When LaPdCuGa$_{2}$ (No. 119) is calculated with r2SCAN, the colour CIELAB (L*) is 77, the colour CIELAB (a*) is 4, the colour CIELAB (b*) is 12 and the colour CIELAB (C*) is 13.